DFT results

Formula & Method & Remark & n-type Schottky barrier height [eV] & p-type Schottky barrier height [eV] \\
\hline
Ta(110) (Im-3m) on a Ca$_3$WO$_6$(10-1) (P2$_1$/c) substrate & r2SCAN+rVV10 with HSE06 band edges & this method failed a lab check: a barrier's change between two metals on one substrate & 0.366 & 4.25 \\